First-principles data

Calculations on cubic Cs2LiTlCl6 (Fm-3m) (+0.5% biaxial strain in the (001) plane) with PBEsol yield a lowest optical-branch frequency at the BZ center (negative for an imaginary mode) of 37.28 cm^-1, an average ε∞ of 3.532 and a polarization-averaged long-wavelength refractive index of 1.879.